Calculated properties

Compound; Space group; Case; Theory; Remark; Substitution energy E_sub [eV]
NbMoSi2C4; P3m1; molybdenum-site indium, 1/4 substitution; HSE; -; 0.44
Ga5Al3As6Sb2; Pm; antimony-site tin (next to 1 Al and 3 Ga), 1/4 substitution; PET-OMAD-S (machine-learned potential); -; 0.82
Hf4RhZn; P4/mmm; Ti substituting for Hf (13-fold site), 1 in 16; AM05; doubtful: it includes the strain energy of another functional's geometry; 0.22
GeSi3C3Sn; P1; N substituting for C (site 6 of 6), 1 in 12; GGA-PBEsol; -; -0.66
β-bismuth niobate; -; niobium-site gadolinium (site 2 of 2), 1/4 substitution; HSE; -; 1.95
MoAl5; P6_322; molybdenum-site manganese, 1/6 substitution; rVV10; doubtful: it includes the strain energy of another functional's geometry; 0.70
Ag2CdSnSe4; Pm; Zn substituting for Cd, 1 in 4; r²SCAN; -; -0.26
Ag17Cu3; P1; Cd substituting for Ag (site 13 of 17), 1 in 34; r2SCAN+rVV10; -; -0.19
Hf3TiBi2P2; P3m1; bismuth-site germanium (next to 6 Hf), 1/8 substitution; HSE; -; -0.12
Zr2InGa2; P4/mbm; Ge substituting for Ga, 1 in 12; PET-MAD-S 1.6 (machine-learned potential); -; 0.00
Cr2GaC MAX phase; P63/mmc; Zr substituting for Ga, 1 in 8; WC; doubtful: it includes the strain energy of another functional's geometry; -0.21
Ba2Mg17; R-3m; Sr substituting for Ba, 1 in 4; r2SCAN-L; doubtful: it includes the strain energy of another functional's geometry; 0.20
Nb5Si3; Fmmm; In substituting for Si (site 3 of 3), 1 in 12; r²SCAN; -; 3.04
LiBaSb; P6_3/mmc; lithium-site zinc, 1/8 substitution; PET-OMat-S+D3(BJ) (machine-learned potential); -; 1.03
HfZrTiPdNi3As4; P1; Si substituting for As (5-fold site), 1 in 12; MACE-MPA-0 (machine-learned potential); -; 0.33
α-GeSe; Pnma; S substituting for Se, 1 in 16; r²SCAN; doubtful: it includes the strain energy of another functional's geometry; -0.10
La2RuNi3; R-3m; lanthanum-site yttrium, 1/8 substitution; PET-OMAD-S (machine-learned potential); -; 0.15
KLi6BiO6; R-3m; bismuth-site antimony, 1/4 substitution; AM05; doubtful: it includes the strain energy of another functional's geometry; -1.98
Sc2Rh3Sn2; R3m; Si substituting for Sn (11-fold site), 1 in 8; r²SCAN; -; 0.23
Ge3Si8C; P3m1; silicon-site arsenic (site 5 of 8), 1/32 substitution; PET-OMAD-S (machine-learned potential); -; 0.19
C40 chromium disilicide; P6_222; silicon-site sulfur, 1/18 substitution; GGA-PBEsol; -; 2.35
Ti4Cu2O; Fd-3m; oxygen-site hydrogen, 1/4 substitution; MACE-MPA-0 (machine-learned potential); -; 5.11
Mg2WRh3; P4/mmm; magnesium-site tin, 1/8 substitution; PET-MAD-S 1.6 (machine-learned potential); -; -0.38
Ta4N5; I4/m; tantalum-site iron, 1/16 substitution; r2SCAN-L; doubtful: it includes the strain energy of another functional's geometry; 2.30